Computed values

- Ba1 H1 I1 S1 (R3m): r2SCAN+rVV10 unit cell volume (hexagonal axes, Z = 3) 399.1 Å³
- Li2CaSiO4 (lithium calcium silicate) (I-42m): r²SCAN volume of the unit cell 163.4 Å³, number of formula units Z 2
- Al2 Ir2 Mn1 Ni1 Zr2 (P-4m2): GGA-PBEsol cell volume V 118.0 Å³, number of formula units Z 1
- Al4 Mo1 Pt2 Ru2 (P3m1): r²SCAN volume of the conventional unit cell 153.9 Å³, number of atoms in the cell 9
- Mg3 O4 Zn1 (R-3m): PBEsol+D3(BJ)+U volume of the unit cell (hexagonal axes) 214.2 Å³, number of atoms in the cell 24
- Ag1 Cu2 Pd2 Pr1 (Imm2): r²SCAN cell volume V 202.9 Å³, number of atoms in the cell 12
- Bi1 K2 Mg2 Sb1 (P4mm): HSE unit cell volume (6 atoms) 197.2 Å³
- Cr2 Si1 V1 (P42/mmc): r²SCAN cell volume V 93.44 Å³, number of formula units Z 2, volume per atom 11.68 Å³
- Ge3 Sn2 (R3m): r²SCAN unit cell volume (hexagonal axes) 827.9 Å³, number of formula units Z 6
- Ba2 Ge3 Mg4 (P-62m): r²SCAN volume of the unit cell 933.8 Å³, number of formula units Z 4, volume per atom 25.94 Å³
- Hf4 La1 Zn8 (I4/mmm): r²SCAN unit-cell volume (26 atoms) 474.5 Å³
- SiGeF8 (C2/m): LDA (remark: doubtful: it relaxed to a cell whose proportions differ from the given one's by over 8%) cell volume V (20 atoms) 210.4 Å³
- PtBr2 (platinum(II) bromide) (I41/a): r2SCAN+rVV10 cell volume (24 atoms) 742.1 Å³, volume per atom 30.92 Å³
- Hf1 Mo1 S8 Sn2 (C2/m): GGA-PBEsol cell volume V 534.4 Å³, number of atoms in the cell 24, volume per atom 22.27 Å³
- Si (silicon): r²SCAN unit-cell volume (8 atoms) 161.8 Å³
- Bi5 Sb1 Se3 Te3 (P3m1): GFN1-xTB (tight binding) cell volume V 334.8 Å³, number of atoms in the cell 12
- Cd2 P4 Si1 Sn1 (I-42m): MACE-MPA-0 (machine-learned potential) cell volume V 385.5 Å³, number of formula units Z 2
- Ge1 O4 Si1 (Cmmm): CHGNet 0.3.0 (machine-learned potential) cell volume V 106.3 Å³, number of atoms in the cell 12
- Hg1 O1 Te3 Zn3 (R3m): HSE conventional cell volume (hexagonal axes) 625.6 Å³, number of atoms in the cell 24, volume per atom 26.07 Å³
- Au1 K2 P1 (Cmcm): GGA-PBE unit cell volume 466.1 Å³, number of formula units Z 4
- As1 Br1 C1 (R3m): rVV10 unit-cell volume (hexagonal axes, 9 atoms) 256.1 Å³, volume per atom 28.45 Å³
- hcp rhodium: GGA-PBE conventional cell volume (2 atoms) 28.38 Å³, volume per atom 14.19 Å³
- Cu1 K1 O1 (I4/mmm): r2SCAN+D3(BJ)-ATM+SOC unit cell volume (Z = 8) 460.4 Å³, volume per atom 19.18 Å³
- ScF3 (R-3c): GGA-PBEsol (remark: doubtful) unit-cell volume (hexagonal axes, 24 atoms) 390.0 Å³, volume per atom 16.25 Å³